Computed values

V(C4O4)(OH)·3H2O in P-1, No. 2
functional: r2SCAN+U+rVV10
V local moment: 1.54 Bohr magnetons

MgMnSc4S8 in R3m, at 300 K
functional: r²SCAN
50% thermal conductivity accumulation frequency: 46 cm⁻¹
90% thermal conductivity accumulation frequency: 128 cm⁻¹

Mg5CdS6 in C2/m, No. 12
functional: r²SCAN
ε_s: 16.7

bixbyite-type promethium oxide
functional: r²SCAN
B/G: 2.49
longitudinal sound velocity: 5.61 km/s
v_t: 2.87 km/s
average elastic wave velocity v_m: 3.21 km/s
Debye temperature: 374 K
minimum lattice thermal conductivity: 0.96 W m-1 K-1

La2SbO5 in Pnma, No. 62
functional: r2SCAN+rVV10
computed band gap: 3.84 eV

BaZnCrF7 in P21/c
functional: r2SCAN+U
single-crystal elastic constant C44: 32.3 GPa
single-crystal elastic constant C55: 33.0 GPa
single-crystal elastic constant C66: 36.1 GPa
single-crystal elastic constant C15: 7.6 GPa
single-crystal elastic constant C25: -5.4 GPa
single-crystal elastic constant C35: 5.8 GPa

Ti4Mn4Co4Sn3Ge in P-43m
functional: MACE-MPA-0 (machine-learned potential)
polycrystalline shear modulus in the Voigt-Reuss-Hill approximation: 72.18 GPa
isotropic Young's modulus in the Voigt–Reuss–Hill (VRH) scheme: 185.5 GPa
maximum zone-centre phonon frequency ω_max of the modelled cell: 285.7 cm⁻¹
alloy formation enthalpy from the F-43m parent compounds TiMnCoGe and TiMnCoSn: 14.81 meV per atom
Voigt-Reuss-Hill Poisson ratio ν_VRH: 0.285
polycrystalline longitudinal sound velocity: 5.474 km/s

double perovskite Sr2LaBiO6
functional: r2SCAN+rVV10, with faces that a learned potential relaxed and DFT didn't
nanoparticle formation energy ΔE_f at a size of 5 nm, using slab models relaxed only with a machine-learned interatomic potential: -2.518 eV/atom

YZr2Rh2 in I4/mmm, No. 139
functional: r²SCAN
formation energy: -0.66 eV/atom

Sc2TiCu in P4/mmm, No. 123
functional: r²SCAN
Sc 3d orbital occupancy per atom: 1.9
barycentre of the filled part of the Sc 3d band referenced to the Fermi energy: -1.31 eV
Ti 3d orbital occupancy per atom: 2.9
barycentre of the filled part of the Ti 3d band referenced to the Fermi energy: -0.76 eV
Cu 3d orbital occupancy per atom: 9.7
barycentre of the filled part of the Cu 3d band referenced to the Fermi energy: -3.31 eV

Ag2CuPO4 in P1, No. 1
functional: r²SCAN
shear modulus: 22 GPa
tensile modulus: 60 GPa

Ba5Ir2 in C2/c, No. 15
functional: r²SCAN
free-carrier plasma frequency: 1.73 eV
Fermi-surface rms average of v_F: 2.72 ×10⁵ m/s
product of resistivity and mean free path: 46.9 ×10⁻¹⁶ Ω m²
minimum unscreened plasma frequency: 1.59 eV
ħω_p (max): 1.95 eV
electrical resistivity times electron mean free path (ρ·λ) for transport along the best axis: 37.1 ×10⁻¹⁶ Ω m²

Ca2LaCBi in P4/mmm, No. 123
functional: r2SCAN+rVV10
CIELAB lightness L*: 67
a* (CIELAB colour): -1
CIE 1976 b* coordinate: -3
metric chroma C*_ab: 3

Y6RuO12 in R-3, No. 148, at T = 600 K
functional: r²SCAN
third-order force as a percentage of the second-order force for classical thermal displacements: 23
four-phonon percentage of the total scattering rate of heat-carrying phonons: 15
coherences' conductivity κ_C as a percentage of total lattice thermal conductivity: 35

R-3m Bi(01-12) on Pmc21 AlGaN2(100) [wurtzite (11-20)]
functional: r2SCAN+rVV10 with HSE06 band edges
remark: this method failed a lab check: a barrier's change between two metals on one substrate
electron Schottky barrier: 2.04 eV
hole Schottky barrier: 2.35 eV

Pr2Os2I in P63/mmc, No. 194
functional: HSE
remark: 4f levels left out
computed band gap: 0.00 eV

NaScCl4 in Pbcn, No. 60
functional: r2SCAN+rVV10 shifted to the HSE06 gap
photon energy hν at the 1 per micron onset of direct absorption: 5.42 eV
computed optical absorption onset relative to E_g: 0.11 eV
photon energy hν at the 10 per micron onset of direct absorption: 5.50 eV
optical absorption coefficient for vertical transitions at a wavelength of 589 nm: 0.00 per μm
ideal solar cell efficiency for a 0.5 μm thick absorber with direct absorption only: 0.0 %

YAgIn2 in P4/mmm, No. 123
functional: r²SCAN
V/N: 23.1 Å^3/atom

IrPtB in Fdd2, No. 43
functional: r²SCAN
interband contribution to ε_2 at 3 eV: 13
interband contribution to ε_2 at 5 eV: 10

HfTa2SiC4 in P3m1, No. 156
functional: GGA-PBEsol
remark: without LO-TO splitting
highest optical phonon frequency at Γ: 699 cm⁻¹

hydrogen interstitial at the NiSi(010)/Si(001) interface, 1.69×10¹⁴ cm⁻²
functional: r²SCAN
remark: another sort of site lies lower; an idealized interface; this method failed its lab check
energy of an interstitial in bulk Si relative to the main interface site: 1.26 eV
energy difference, interfacial interstitial minus principal interface site: 0.00 eV
energy on the Si site in the first atomic layer of NiSi relative to the main interface site: -0.38 eV
interstitial energy in the NiSi interior with respect to the main interface site: 0.61 eV

Sr3AlSb3 in Pnma, No. 62, antimony-121 Mössbauer spectra
functional: r2SCAN+rVV10
average Mössbauer isomer shift (IS) referenced to InSb: 1.17 mm/s

NbMoTe4 in C2/m
functional: r2SCAN+rVV10
resistivity–mean free path product along the worst axis: 269 ×10⁻¹⁶ Ω m²

Ni3PtO in Pm-3m
functional: HSE
computed band gap: 0.00 eV